Calculated properties

DFT (PBEsol) gives In2GaAlN4 [P-42m, No. 111] a bulk modulus of 162 GPa. HSE06 hybrid DFT predicts that CoFe5O8 [C2/m, No. 12] has a largest local moment of 3.99 μ_B, a Js of 0.55 T and an energy advantage of parallel spin alignment over the best alternative arrangement of -191 meV per magnetic atom. r²SCAN+D4 gives HfNbHS4 [P63/mmc] a ΔEf of -1.3 eV/atom. DD-r²SCANH with spin-orbit coupling gives RbLiCu2Cl4 [I222, No. 23] a calculated VBM–CBM gap of 5.4 eV. DFT (PBE) gives NaBa2ReO6 [C2/m, No. 12] a magnetization M of 0.0 μ_B/atom. PET-OMat-S+D3(BJ) (machine-learned potential) gives Al2GaN3 [Immm] a ΔEf of -1.0 eV/atom. r²SCAN+rVV10 gives Ba3(O2)2I2 [C2/c] an atomic volume of 25 Å³ per atom. r²SCAN+rVV10 gives LiCuIn2Te4 [I-4] a density of 5.41 g/cc, a formation energy ΔEcp relative to the most competing phases of 7 meV/atom and a cohesive energy (E_coh) of 3.17 eV/atom. r²SCAN+U predicts that Cs3CoO3(O2) [P-1] has a density of 4.44 g/cc. r2SCAN meta-GGA gives Na2PtSe2 [Cmc21] a high-frequency dielectric constant ε∞ (r2SCAN) of 6.67. AMSET in r²SCAN with spin-orbit coupling predicts that SmBiO2S [P3m1, No. 156] (temperature: 300, carriers: holes, doping: 19) has a hole mobility at 300 K (AMSET) of 30 cm²/(V s), a p-type Seebeck coefficient S (10¹⁹ cm⁻³, 300 K, AMSET) of 258 μV/K and a p-type PF_max (AMSET, 300 K) of 13.4 μW/(cm K²). the study of adsorption in HSE06 (starting from r²SCAN's structures) predicts that the (001) surface of ZrOSe [P4/nmm] has a CO adsorption energy (HSE06) of -0.35 eV. DFT (PBE) predicts that Ag2FeNbO6 [R3] has a largest local moment of 2.03 μ_B, a Js of 0.00 T and an energy advantage of parallel spin alignment over the best alternative arrangement of -18 meV per magnetic atom. r²SCAN+rVV10 predicts that SnS2O6F2 [P2_1/c, No. 14] has a density of 3.38 g/cc, a formation energy ΔEcp relative to the most competing phases of 47 meV/atom and a cohesive energy (E_coh) of 4.20 eV/atom. r2SCAN meta-GGA predicts that Cs2InF5 [Cmmm] has a formation energy ΔEcp relative to the most competing phases of 38 meV/atom. MACE-MPA-0 (machine-learned potential) predicts that beta-brass (CuZn) [Pm-3m] (+2% biaxial strain in the (111) plane, other dimensions held) has a strain energy of 8.445 meV/atom and an average in-plane stress (tensile positive) of 4.930 GPa. r2SCAN meta-GGA predicts that YPd2Be3 [P6/mmm] has a density of 6.42 g/cc, a formation energy ΔEcp relative to the most competing phases of 69 meV/atom, a cohesive energy (E_coh) of 4.46 eV/atom and a D(EF) of 0.46 per eV per atom. DFT (PBEsol) gives beta-CuPd (remark: doubtful) a density of states N(E) averaged over approximately EF ± 0.2 eV of 0.705 states/eV per atom. DFT (PBEsol) predicts that beta-Sn [I41/amd] (-0.8% biaxial strain in the (001) plane) has a lowest optical phonon frequency at Γ (imaginary shown as negative) of 46.02 cm⁻¹. PBE+D3 predicts that S substituting for N (site 1 of 2) in beta-Si3N4 [P63/m] (1 in 24) has a calculated maximum bandgap in the neighbourhood of the Fermi energy of 3.533 eV and a calculated energy separation between the highest filled and lowest empty states of 0.000 eV. In experiments on undoped Si3N4 (amorphous), the band gap is 5.0 eV (stoichiometric). AFQMC on cohesion (with the RPA's size correction) predicts that gamma-MgH2 has an atomisation energy per atom calculated with AFQMC of 2.38 eV/atom and a correlation fraction of the cohesive energy (E_coh^corr/E_coh) of 25 %. In the lab, MgH2 (P42/mnm) shows a cohesive energy of 2.27 eV per atom. DFT (PBEsol) predicts that MgZnO2 [P3m1, No. 156] ((0001) biaxial strain, ε = -1.5%) has a bulk modulus of 141 GPa. r2SCAN meta-GGA predicts that Na6ZrO5 [I4mm] has a ΔEf of -2.1 eV/atom. DFT (PBEsol) predicts that Sr3CaTe4 [Pm-3m, No. 221] has a bulk modulus of 37 GPa. DFT (PBEsol) gives NbVB [P3m1, No. 156] a lowest optical phonon frequency at Γ (imaginary shown as negative) of 204.2 cm⁻¹. r²SCAN+U gives YCrAc2O6 [P2_1/c, No. 14] an atomic volume of 14 Å³ per atom. r2SCAN meta-GGA gives FrLaO2 [P6_3/mmc, No. 194] an atomic volume of 22 Å³ per atom. r²SCAN, of the electrons alone, at long wavelengths predicts that K2CdSn4 [Imm2, No. 44] has a refractive index anisotropy (Δn) of 1.098 and a refraction index of 3.279. r²SCAN+rVV10 predicts that (NH4)2MoCl6 [I4/mmm, No. 139] has a density of 2.43 g/cc, a formation energy ΔEcp relative to the most competing phases of -33 meV/atom and a cohesive energy (E_coh) of 3.35 eV/atom. r²SCAN+rVV10 gives MgSc2Te4 [R-3m, No. 166] a magnetization M of 0.0 μ_B/atom. DFT (PBE) gives Rb2ZrS3 [Cmcm] a calculated VBM–CBM gap of 1.8 eV. r²SCAN+rVV10 predicts that Tl2Hg3Se4 [P2/c] has a bulk modulus of 33 GPa.